First-principles data

When OsK2O2Br2Cl2 (Fmmm) is calculated with HSE06 (remark: doubtful: the cell and its end members may not have kept one structure), the enthalpy of mixing ΔH_mix from the I4/mmm end members K2OsO2Cl4 and K2OsO2Br4 is 1.728 meV atom⁻¹.